DFT results

According to r²SCAN+rVV10, amorphous 62.8SiO$_{2}$-16.3Al$_{2}$O$_{3}$-20.9GeO$_{2}$ (mol%) (remark: a learned potential made the glass) has a vibrational entropy at 300 K of 1.83 k_B per atom and a zero-point energy of 96.3 meV/atom.

At the r²SCAN+rVV10 level, amorphous 68.4SiO$_{2}$-31.6Al$_{2}$O$_{3}$ (mol%) (remark: a learned potential made the glass) shows a vibrational entropy at 300 K of 1.67 k_B per atom and a zero-point energy of 98.4 meV/atom.

At the r²SCAN+rVV10 level, amorphous La52Al48 oxynitride with 18% N (remark: a learned potential made the glass) shows a vibrational entropy at 300 K of 2.48 k_B per atom and a zero-point energy of 69.1 meV/atom.

According to r2SCAN, W$_{60}$Ir$_{40}$ amorphous alloy (remark: a learned potential made the glass) has a vibrational entropy at 300 K of 4.68 k_B per atom and a zero-point energy of 24.8 meV/atom.

At the r2SCAN level, Ta$_{48}$Ti$_{31}$Ni$_{21}$ amorphous alloy (remark: a learned potential made the glass) shows a vibrational entropy at 300 K of 4.37 k_B per atom and a zero-point energy of 28.6 meV/atom.

At the r²SCAN+rVV10 level, amorphous Si93N7 at 2.264 g/cm³ (remark: a learned potential made the glass) shows a vibrational entropy at 300 K of 2.38 k_B per atom and a zero-point energy of 62.5 meV/atom.

At the r²SCAN+rVV10 level, amorphous 53.9ZnO-33.7MgO-6.7In$_{2}$O$_{3}$-5.6Ga$_{2}$O$_{3}$ (mol%) (remark: a learned potential made the glass) shows a vibrational entropy at 300 K of 2.51 k_B per atom and a zero-point energy of 63.4 meV/atom.

According to r²SCAN+rVV10, amorphous Sn8Te85S7 (remark: a learned potential made the glass) has a vibrational entropy at 300 K of 6.09 k_B per atom and a zero-point energy of 17.4 meV/atom.

At the r²SCAN+rVV10 level, amorphous 25.2Al$_{2}$O$_{3}$-7.3Nb$_{2}$O$_{5}$-67.5TeO$_{2}$ (mol%) (remark: a learned potential made the glass) shows a vibrational entropy at 300 K of 2.37 k_B per atom and a zero-point energy of 73.2 meV/atom.

According to r2SCAN, a-Ni$_{55}$N$_{20}$Al$_{14}$B$_{11}$ (remark: a learned potential made the glass) has a vibrational entropy at 300 K of 2.79 k_B per atom and a zero-point energy of 59.6 meV/atom.

At the r²SCAN+rVV10 level, amorphous Ta51Ba25Si17Zr7 oxide (remark: a learned potential made the glass) shows a vibrational entropy at 300 K of 2.57 k_B per atom and a zero-point energy of 72.1 meV/atom.

At the r²SCAN+rVV10 level, amorphous 58.2HfO$_{2}$-26.2La$_{2}$O$_{3}$-15.6Sc$_{2}$O$_{3}$ (mol%) (remark: a learned potential made the glass) shows a vibrational entropy at 300 K of 2.67 k_B per atom and a zero-point energy of 60.7 meV/atom.

According to r²SCAN+rVV10, a-Ge$_{16}$S$_{84}$ (remark: a learned potential made the glass) has a vibrational entropy at 300 K of 3.80 k_B per atom and a zero-point energy of 43.4 meV/atom.

At the r²SCAN+rVV10 level, a-Ge$_{30}$As$_{7}$S$_{35}$Te$_{28}$ (remark: a learned potential made the glass) shows a vibrational entropy at 300 K of 4.55 k_B per atom and a zero-point energy of 32.2 meV/atom.

According to r2SCAN, Co$_{62}$Zr$_{17}$Fe$_{14}$Ni$_{7}$ amorphous alloy (remark: a learned potential made the glass) has a vibrational entropy at 300 K of 3.81 k_B per atom and a zero-point energy of 33.6 meV/atom.

According to r²SCAN+rVV10, amorphous 57.5TiO$_{2}$-14.9Ta$_{2}$O$_{5}$-27.6ZrO$_{2}$ (mol%) (remark: a learned potential made the glass) has a vibrational entropy at 300 K of 2.18 k_B per atom and a zero-point energy of 72.9 meV/atom.

At the r2SCAN level, Mo$_{59}$Nb$_{25}$Ti$_{16}$ amorphous alloy (remark: a learned potential made the glass; some cells are partly ordered) shows a vibrational entropy at 300 K of 4.09 k_B per atom and a zero-point energy of 30.5 meV/atom.

At the r2SCAN level, Zr$_{50}$Si$_{31}$Al$_{19}$ amorphous alloy (remark: a learned potential made the glass) shows a vibrational entropy at 300 K of 3.43 k_B per atom and a zero-point energy of 40.0 meV/atom.

At the r²SCAN+rVV10 level, amorphous 63.7HfO$_{2}$-26.4SiO$_{2}$-9.9La$_{2}$O$_{3}$ (mol%) (remark: a learned potential made the glass) shows a vibrational entropy at 300 K of 2.39 k_B per atom and a zero-point energy of 73.6 meV/atom.

At the r²SCAN+rVV10 level, amorphous Zr36Al26La26Ti12 oxide (remark: a learned potential made the glass) shows a vibrational entropy at 300 K of 2.32 k_B per atom and a zero-point energy of 69.9 meV/atom.

At the r²SCAN+rVV10 level, amorphous C50H31Si19 at 1.668 g/cm³ (remark: a learned potential made the glass) shows a vibrational entropy at 300 K of 1.117 k_B per atom and a zero-point energy of 177 meV/atom.

According to r²SCAN+rVV10, a-Ge$_{47}$Se$_{28}$Te$_{25}$ (remark: a learned potential made the glass) has a vibrational entropy at 300 K of 5.15 k_B per atom and a zero-point energy of 23.6 meV/atom.

At the r2SCAN level, Fe$_{65}$Zr$_{20}$Co$_{9}$Si$_{6}$ amorphous alloy (remark: a learned potential made the glass) shows a vibrational entropy at 300 K of 3.73 k_B per atom and a zero-point energy of 34.9 meV/atom.

At the r²SCAN+rVV10 level, amorphous 54.6ZrO$_{2}$-36.1TiO$_{2}$-9.3Bi$_{2}$O$_{3}$ (mol%) (remark: a learned potential made the glass) shows a vibrational entropy at 300 K of 2.38 k_B per atom and a zero-point energy of 67.3 meV/atom.

At the r²SCAN+rVV10 level, a-Sb$_{45}$Te$_{55}$ (remark: a learned potential made the glass) shows a vibrational entropy at 300 K of 6.10 k_B per atom and a zero-point energy of 16.8 meV/atom.

At the r²SCAN+rVV10 level, a-Ga$_{26}$Ge$_{12}$Te$_{62}$ (remark: a learned potential made the glass) shows a vibrational entropy at 300 K of 5.38 k_B per atom and a zero-point energy of 21.9 meV/atom.

At the r²SCAN+rVV10 level, an amorphous solid of 10.0% As, 32.5% Ge, 57.5% Se by atoms (remark: a learned potential made the glass) shows a vibrational entropy at 300 K of 4.77 k_B per atom and a zero-point energy of 27.9 meV/atom.

According to r2SCAN, amorphous Fe79B14Si7 (remark: a learned potential made the glass) has a vibrational entropy at 300 K of 3.08 k_B per atom and a zero-point energy of 47.0 meV/atom.

At the r²SCAN+rVV10 level, amorphous Si93La7 oxide (remark: a learned potential made the glass; the cells have voids) shows a vibrational entropy at 300 K of 1.78 k_B per atom and a zero-point energy of 102 meV/atom.

At the r²SCAN+rVV10 level, a-Al$_{0.83}$Hf$_{0.17}$O$_{1.001}$N$_{0.389}$ (remark: a learned potential made the glass) shows a vibrational entropy at 300 K of 1.70 k_B per atom and a zero-point energy of 87.3 meV/atom.

According to r2SCAN, Mo$_{74}$Si$_{26}$ amorphous alloy (remark: a learned potential made the glass) has a vibrational entropy at 300 K of 3.49 k_B per atom and a zero-point energy of 39.4 meV/atom.

According to r²SCAN+rVV10, amorphous Zn65W20Ga15 oxide (remark: a learned potential made the glass) has a vibrational entropy at 300 K of 2.75 k_B per atom and a zero-point energy of 65.0 meV/atom.